Simulation summary

Crystal  Space group  System  Theory  Computed minimum direct band gap [eV]
SrCaS2  R-3m  +2% biaxial strain in the (10-10) plane  DFT (LDA)  2.828
SrTiV<sub>2</sub>O<sub>8</sub>  P-3  constrained to the SrGeV<sub>2</sub>O<sub>8</sub> lattice  DFT-HSE06  4.369